Simulation summary

| Formula | Space group | Case | Functional | Remark | Result |
|---|---|---|---|---|---|
| HfZrO4 | I41md | evaluated at temperature T = 300 K | r²SCAN | - | frequency ω at which the normalized cumulative κL of 100 nm grains reaches 50% 108 cm-1; frequency ω at which the normalized cumulative κL of 100 nm grains reaches 90% 279 cm-1 |
| Te3SeO8 | P-1 | (101) surface, ending in Te over O, from the bulk band edges | r2SCAN+rVV10 | - | surface ionization potential (IP) 6.13 eV |
| Sr2Co3Ag4 | Fmmm | - | PBEsol | not the ground state | min. optical phonon freq. at Γ (imag. as negative) 36.74 cm-1 |
| MgCdHg2Se4 | P3m1 | (0001) in-plane biaxial strain of -2% | r²SCAN | - | cell parameter a 4.245 angstrom; lattice constant c 28.71 angstrom; mass density 6.329 g/cm^3; mean nearest-neighbour distance 2.624 angstrom; shortest Mg–neighbor distance in the first coordination shell 2.570 angstrom; distance from Mg to its farthest first-shell neighbor 2.583 angstrom |
| TiPdGe | P-62m | - | optB88-vdW | doubtful: it includes the strain energy of another functional's geometry | formation energy -0.57 eV/atom |
| YCoB4 | Pbam | - | r²SCAN | - | Y 4d orbital occupancy per atom 2.0; DOS-weighted average of E − EF over occupied Y 4d states -4.36 eV; Co 3d orbital occupancy per atom 7.7; DOS-weighted average of E − EF over occupied Co 3d states -2.52 eV; B 2p orbital occupancy per atom 2.5; DOS-weighted average of E − EF over occupied B 2p states -4.62 eV |
| SrHgAl | Imm2 | - | r²SCAN | - | ε1 at 633 nm 0.23; imaginary part of the dielectric constant at a wavelength of 633 nm 26 |
| BaNi4As2 | Cmmm | - | r²SCAN | - | first-neighbor distance r(Ni–As) 2.30 angstrom; first-neighbor distance r(Ba–As) 3.37 angstrom |
| BiIn3Te4 | I4/mmm | - | r2SCAN+rVV10 | - | mass density 7.13 g/cm^3; decomposition energy (negative if stable) 65 meV per atom; E_coh 2.88 eV/atom; DOS at the Fermi level 0.59 per eV per atom |
| Ag7Nb(SO4)6 | R-3 | - | r²SCAN | - | DOS effective mass md* of the conduction band 17 mₑ; effective density of states for electrons at T = 300 K 1.8e+21 per cm³; ΔE to next CB 0.00 eV; hole effective mass 8.1 mₑ; mdh* 14 mₑ; hole effective density of states (Nv) at 300 K 1.3e+21 per cm³ |
| Cr3Ir2N | P4132 | - | r²SCAN | - | V/N 12.4 Å³/atom |
| Zn4P6ON12 | I-43m | C(O) defect, in equilibrium with the competing phases the host would decompose into | r2SCAN with HSE06 band edges | - | E_f(q = +2, EF = E_VBM) 3.75 eV; E_f(q = +1, EF = E_VBM) 3.14 eV; E_f(q = 0, EF = E_VBM) 3.87 eV; E_f(q = -1, EF = E_VBM) 5.50 eV; E_f(q = -2, EF = E_VBM) 8.35 eV |
| Mn3Pd2Au3 | P-62m | - | r²SCAN | - | resistivity–mean free path product along the worst axis 21.1 ×10⁻¹⁶ Ω m² |
| La2PtZn3Ga4 | P-4m2 | - | r²SCAN | - | Zn 3d orbital occupancy per atom 9.9; DOS-weighted average of E − EF over occupied Zn 3d states -7.55 eV; Ga 4s orbital occupancy per atom 1.3; DOS-weighted average of E − EF over occupied Ga 4s states -6.49 eV; Ga 4p orbital occupancy per atom 2.6; DOS-weighted average of E − EF over occupied Ga 4p states -2.75 eV |
| Cu3AsS4 | I-42m | Mn on Cu's site, site 4d at 0 0.5 0.25, in the growth that favours it most | r2SCAN with HSE06 band edges | further charges may be stable | E_f(q = 0, EF = E_VBM) 2.04 eV |
| film of Cu(001) on LiGaO2(100) | - | - | r2SCAN+rVV10 | - | interface spacing 1.91 angstrom |